Calculated properties

We ran r²SCAN+rVV10 on melt-quenched amorphous ZnO–SnO2–Ga2O3 (65.6 mol% ZnO, 31.8 mol% SnO2, 2.6 mol% Ga2O3) (remark: a learned potential made the glass) and found that its density is 6.11 g/cm³.